First-principles data

DFT-HSE06 run on β-Ga2O3, missing Ga atom adjacent to a S dopant on an O site (remark: S_O–v_Ga can rearrange into a lower defect; v_Ga can rearrange into a lower defect) finished: complex binding energy for S_O (q = 0) + v_Ga (q = 0) → (S_O–v_Ga) (q = 0) (energy released on pairing) = 4.09 eV, complex binding energy for S_O (q = 0) + v_Ga (q = -1) → (S_O–v_Ga) (q = -1) (energy released on pairing) = 2.53 eV, complex binding energy for S_O (q = 0) + v_Ga (q = -3) → (S_O–v_Ga) (q = -3) (energy released on pairing) = 0.64 eV
DFT-HSE06 run on monoclinic ZrO2, Ge dopant on a Zr site adjacent to a C dopant on an O site (remark: the host may rearrange around C_O(+4)) finished: complex binding energy for C_O (q = +4) + Ge_Zr (q = 0) → (C_O–Ge_Zr) (q = +4) (energy released on pairing) = 2.40 eV
DFT-r2SCAN run on HfO2 (Pca21, orthorhombic), La dopant on a Hf site adjacent to an Al dopant on a Hf site (remark: the host may rearrange around Al_Hf–La_Hf(+1); the host may rearrange around La_Hf(+1)) finished: complex binding energy for Al_Hf (q = 0) + La_Hf (q = +1) → (Al_Hf–La_Hf) (q = +1) (energy released on pairing) = 0.99 eV
PBE0 run on α-quartz SiO2, P dopant on a Si site adjacent to a Mg dopant on a Si site finished: complex binding energy for Mg_Si (q = -1) + P_Si (q = +1) → (Mg_Si–P_Si) (q = 0) (energy released on pairing) = 1.91 eV, complex binding energy for Mg_Si (q = -2) + P_Si (q = +1) → (Mg_Si–P_Si) (q = -1) (energy released on pairing) = 2.74 eV
DFT-r2SCAN run on zincblende InP, Sn dopant on an In site adjacent to a Cd dopant on an In site finished: complex binding energy for Cd_In (q = -1) + Sn_In (q = +1) → (Cd_In–Sn_In) (q = 0) (energy released on pairing) = 0.30 eV
DFT-HSE06 run on 4H-SiC (P63mc), O on C's site next to a vacancy of Si (remark: v_Si can rearrange into a lower defect) finished: complex binding energy for Fermi level at the valence band maximum (energy released on pairing) = 2.21 eV, complex binding energy for Fermi level in the middle of the gap (energy released on pairing) = 4.06 eV, complex binding energy for neutral defects (energy released on pairing) = 5.64 eV
DFT-HSE06 run on cubic Y2O3 (Ia-3), Ge on Y's site next to interstitial O (remark: Ge_Y–O_i(-1) is lower with its parts further apart) finished: complex binding energy for Ge_Y (q = +1) + O_i (q = -2) → (Ge_Y–O_i) (q = -1) (energy released on pairing) = 0.44 eV
DFT-HSE06 run on wurtzite GaN (P63mc), O on N's site next to interstitial N (remark: O_N–N_i(-2) has rearranged away from the named sites) finished: complex binding energy for O_N (q = +1) + N_i (q = -1) + 2 e⁻ → (O_N–N_i) (q = -2) (energy released on pairing) = 2.16 eV
DFT-HSE06 run on HfZrO4 (Pc), F on O's site next to a vacancy of Zr, an ordered alloy (remark: the host may rearrange around F_O–v_Zr(0); F_O–v_Zr can rearrange into a lower defect; v_Zr(0) can rearrange into a lower defect; the host may rearrange around v_Zr(0); v_Zr can rearrange into a lower defect) finished: complex binding energy for neutral defects (energy released on pairing) = 4.69 eV
PBE0 run on bixbyite In2O3 (Ia-3, cubic), missing In atom adjacent to a Zn dopant on an In site (remark: the host may rearrange around Zn_In–v_In(+1); the host may rearrange around v_In(+1)) finished: complex binding energy for Zn_In (q = 0) + v_In (q = +1) → (Zn_In–v_In) (q = +1) (energy released on pairing) = 1.30 eV